PET-OMat-S (machine-learned potential) predicts that Zn2N (Pnnm) (on the lattice of Co2N) (remark: without LO-TO splitting) has a top optical phonon of 708 cm-1.

r2SCAN+D3(BJ) predicts that a 2D sheet of orthorhombic NaH$_{3}$O$_{2}$ (Pbca, orthorhombic) (2 layers thick) has a cleavage energy of 0.42 J/m2.

r2SCAN+U gives orthorhombic ZrFeF$_{6}$ (Immm, orthorhombic) a largest atomic moment of 3.51 μB, a magnetisation of 0.00 T and a lead of parallel spins over the best other order of -1 meV per magnetic atom.

r2SCAN gives the (211) surface of δ-NiIn (Pm-3m) (no spin) a surface energy of 1.14 J/m2.

r2SCAN predicts that Zr6RhPt (R-3) has a unscreened plasma energy of free electrons of 3.60 eV, a least unscreened plasma energy over polarisations of 3.41 eV, a lowest plasmon of 16.08 eV, a plasmonic quality −ε1/ε2 at 633 nm of 0.20, a sunlight absorbed by an opaque piece of 33 % and a daylight through a 10 nm film of 15 %.

r2SCAN predicts that orthorhombic PtRhVNb (Pmmm, orthorhombic) has a quadrupole coupling size (V) of 0.752 MHz and a highest NQR line (V) of 0.160 MHz.

HSE06 gives triclinic TaAl$_{2}$Dy$_{4}$LiO$_{12}$ (P$\bar{1}$, triclinic) (remark: 4f levels left out) a calculated band gap of 5.61 eV.

r2SCAN+rVV10 predicts that the (114) facet of tetragonal AlNiPt$_{2}$ (I4/mmm, tetragonal) has a work function of 4.81 eV.

PBEsol gives the B$_\text{C}$ defect in trigonal Ti$_{4}$Mg$_{2}$CN (P$\bar{3}$m1, trigonal) (1 out of 4) a density of states within about 0.4 eV of the Fermi level of 0.738 states/eV per atom.

r2SCAN+U gives monoclinic CoZnCuF$_{6}$ (C2/c, monoclinic) a bulk over shear modulus of 2.73, a longitudinal sound speed of 5.23 km/s, a transverse sound speed of 2.60 km/s, a mean sound speed of 2.91 km/s, a Debye temperature of 385 K and a minimum lattice thermal conductivity of 1.1 W/(m K).

r2SCAN gives monoclinic InZr$_{3}$N (C2/m, monoclinic) a quadrupole coupling size (N) of 0.194 MHz and a highest NQR line (N) of 0.149 MHz.

HSE06 gives monoclinic AlCdCuS$_{3}$ (Cm, monoclinic) ((001) in-plane biaxial strain of +1%) a lowest optical phonon at the zone centre (negative if imaginary) of 63.09 cm⁻¹.

r2SCAN gives a random substitutional alloy of Ca$_{0.25}$Ce$_{0.75}$Rh$_{2}$ (Fd$\bar{3}$m, cubic) a mean sizes of spin moments in atomic spheres (Ce) of 0.70 μB.

r2SCAN+D4 predicts that NbAsO4 (Pnma) has a density of 4.69 g/cm³ and an energy above competing phases of 16 meV/atom.

r2SCAN predicts that orthorhombic TiPS (Immm, orthorhombic) has a sunlight absorbed by an opaque piece of 53 %, a daylight through a 10 nm film of 25 %, a width of hyperbolic range of 0.00 eV and a mean interband ε2 from 800 to 2500 nm of 14.

r2SCAN predicts that tetragonal In$_{4}$PtRh (P4/mmm, tetragonal) has a bulk modulus of 107 GPa.

r2SCAN predicts that tetragonal Pt$_{2}$NiSc (I4/mmm, tetragonal) has an energy of formation of -0.83 eV/atom.

r2SCAN+U and HSE06 predicts that triclinic NiBiLaBaO$_{6}$ (P1, triclinic) has a static permittivity of 18.6.

r2SCAN predicts that orthorhombic Cd$_{3}$B$_{2}$O$_{6}$ (Pnnm, orthorhombic) (evaluated at temperature T = 300 K) has a frequency below which heat is carried in 100 nm grains (50%) of 61 cm-1 and a frequency below which heat is carried in 100 nm grains (90%) of 194 cm-1.

r2SCAN predicts that monoclinic ZrAg$_{2}$SeS$_{2}$ (C2/m, monoclinic) has a calculated least direct gap of 1.28 eV.

HSE06 + spin-orbit coupling gives n-type carriers in tetragonal SrBa$_{4}$F$_{10}$ (I4/m, tetragonal) a Seebeck coefficient at 900 K (doping 1e+18 per cm³) of -553 μV/K, a Seebeck coefficient at 900 K (doping 1e+19 per cm³) of -356 μV/K, a Seebeck coefficient at 900 K (doping 1e+20 per cm³) of -172 μV/K and a Seebeck coefficient at 900 K (doping 1e+21 per cm³) of -62 μV/K.

B3PW91 gives rhombohedral InK$_{2}$CsCl$_{6}$ (R3, rhombohedral) ((0001) in-plane biaxial strain of -2%) a calculated smallest direct gap of 5.585 eV.

r2SCAN gives tetragonal MoTiNb$_{2}$C$_{4}$ (I$\bar{4}$m2, tetragonal) a density of states within about 0.4 eV of the Fermi level of 0.410 states/eV per atom.

HSE06 gives orthorhombic P$_{2}$O$_{5}$ (Pmn2$_{1}$, orthorhombic) a calculated band gap of 7.31 eV. Experimentally, P2O5 (amorphous) has an optical gap of 8.6 eV (UV absorption edge).